{"compound": "YNiRuSi2", "space_group": "I-4m2", "method": "r2SCAN", "states at the Fermi level [per eV per atom]": 0.47}
{"compound": "Th(TeO₃)₂", "space_group": "P2₁/c, #14", "method": "r²SCAN+rVV10", "formation energy [eV per atom]": -2.1}
{"compound": "C14H18O4", "space_group": "P21", "method": "r²SCAN+rVV10 shifted to the HSE06 gap", "onset of direct absorption at 1 per μm [eV]": 4.48, "calculated onset above band gap [eV]": 0.11, "onset of direct absorption at 10 per μm [eV]": 5.45, "direct absorption at 589 nm [per μm]": 0.00, "efficiency of an ideal solar cell 0.5 μm thick by direct absorption [%]": 0.0}
{"compound": "SrMg₃Pt", "space_group": "P2₁/m, #11", "method": "r2SCAN", "elastic constant (C46) [GPa]": 7.4}